DFT results

CaNi5 in P6/mmm, hexagonal, (10-10)-oriented surface; DFT (r2SCAN); surface energy per unit area: 1.7 J m⁻²
trigonal BaMg2As2(0001) on an α-CdP2(100) substrate; r2SCAN+rVV10 with HSE06 band edges; valence band offset ΔEv (positive if lower in CdP2): 0.18 eV; conduction band offset ΔEc (positive if lower in CdP2): -0.37 eV
LiInSeS in R3m, rhombohedral; hybrid DFT (HSE06); calculated band-gap energy: 1.9 eV
SrPdSb in I4_1md, tetragonal; r2SCAN+rVV10; optical dielectric constant (real part, 633 nm): -2.0; imaginary permittivity ε″ at 633 nm: 14
monoclinic dysprosium oxide, (010)-oriented surface, Dy2O3 termination above Dy2O3, from the bulk band edges; hybrid DFT (HSE06) (remark: 4f levels left out); surface EA: 0.1 eV
LaRh4Sn6 in I-42m; DFT (r2SCAN); C11: 206 GPa; C12: 63.4 GPa; C13: 71.8 GPa; C33: 226 GPa; C44: 53.2 GPa; C66: 33.9 GPa
I4/mmm Pt2Si(100) on F-43m TaRuSb(100); r2SCAN+rVV10 with HSE06 band edges (remark: this method failed a lab check: a barrier's change between two metals on one substrate); barrier height ΦBn: 0.44 eV; barrier height ΦBp: 0.81 eV
BaSn2O3 in Imma, orthorhombic, (100)-oriented surface, 9.2 Å thick; MS-B86bl (remark: doubtful: it includes the strain energy of another functional's geometry); surface energy per unit area: 0.6 J m⁻²
BaTlBi in P3m1, trigonal, temperature: 300, bands: hse06, carriers: holes, doping: 19; AMSET without the carriers' screening of phonons (r2SCAN's bands fitted to HSE06's, with spin-orbit coupling); AMSET-predicted Seebeck coefficient α at nh = 10¹⁹ cm⁻³ and T = 300 K: 233 μV K⁻¹
La8Ir2Pt3 in C2/m, monoclinic; DFT (r2SCAN); E_form: -0.9 eV per atom
NbAg5 in P4/mmm, tetragonal; hybrid DFT (HSE06); calculated band-gap energy: 0.0 eV
tetragonal lead titanate; hybrid DFT (HSE06); calculated direct band gap: 3.98 eV